First-principles data

When BaCaF7Fe (P2/c, no. 13) (at 300 K) is calculated with r²SCAN+U, the lattice thermal conductivity (a) is 1.1 W/(m K), the lattice thermal conductivity (b) is 0.95 W/(m K) and the lattice thermal conductivity (c) is 0.85 W/(m K).

We ran r2SCAN on Co3Fe4 (R-3m, no. 166) and found that its electrons per atom (filled shells, Fe 3d) is 6.7, its band centre from the Fermi level (filled shells, Fe 3d) is -3.10 eV, its electrons per atom (filled shells, Co 3d) is 7.8 and its band centre from the Fermi level (filled shells, Co 3d) is -2.91 eV.

We ran r²SCAN+rVV10 on Cl3Cs (Pnma, no. 62) and found that its electron density of states mass is 17 m_e, its effective density of conduction states at 300 K is 1.8e+21 per cm³, its distance to the next conduction band is 0.00 eV, its hole mass is 3.2 m_e, its hole density of states mass is 4.9 m_e and its effective density of valence states at 300 K is 2.7e+20 per cm³.

When Mn3SiW2 (P63/mmc, no. 194) is calculated with r2SCAN, the volume is 12.7 Å³ per atom.

We ran r2SCAN on Ni5P3Y2 (Cmc21, no. 36) and found that its mean Bader basin volume (Y) is 14.7 Å³, its mean Bader basin volume (Ni) is 13.1 Å³ and its mean Bader basin volume (P) is 16.5 Å³.

When C15 Co2Ti (at 300 K) is calculated with r2SCAN (remark: metallic, and in good metals electrons carry most of the heat; the lattice part leaves out scattering by electrons, so may be too high), the lattice thermal conductivity is 12 W/(m K), the isotopically pure lattice thermal conductivity is 12 W/(m K), the lattice thermal conductivity in 100 nm grains is 9.7 W/(m K), the lattice thermal diffusivity is 4.0 mm²/s, the isochoric heat capacity is 3.07 MJ/(m³ K) and the heat capacity weighted anharmonic linewidth percent of frequency is 0.88.

We ran r2SCAN on OS2Sr3 (P-3m1, no. 164) and found that its electron density of states mass is 1.1 m_e, its effective density of conduction states at 300 K is 2.9e+19 per cm³, its distance to the next conduction band is 1.68 eV, its hole mass is 1.0 m_e, its hole density of states mass is 1.7 m_e and its effective density of valence states at 300 K is 5.7e+19 per cm³.

When Si_Al in AlO9V3 (C2/c, no. 15) is calculated with r²SCAN with HSE06 band edges (remark: further charges may be stable), the zero phonon line (hole capture at charge 0) is 3.04 eV, the relaxation energy (hole capture at charge 0) is 0.50 eV, the mean phonon energy (hole capture at charge 0) is 101 meV, the lower bound on the Huang Rhys factor (hole capture at charge 0) is 5.0, the classical barrier to nonradiative capture (hole capture at charge 0) is 3.21 eV and the emission peak if radiative (hole capture at charge 0) is 2.54 eV.

We ran r2SCAN on GdNbO4 (C2/c) and found that its mean Bader charge (Gd) is 2.24 e, its mean Bader charge (Nb) is 2.79 e and its mean Bader charge (O) is -1.26 e.

When PbRh2SiY2 (Imma, no. 74) is calculated with HSE03, the volume is 21.0 Å³ per atom.

We ran r2SCAN on Fe5Pd5Pt2 (C2/m) and found that its site moments (Pt) is 0.40 μB.

When the (11-20) surface plane of Al2In2NP3 (P3m1, no. 156) (3.8 Å film) is calculated with mTASK, the calculated smallest direct gap is 3.304 eV.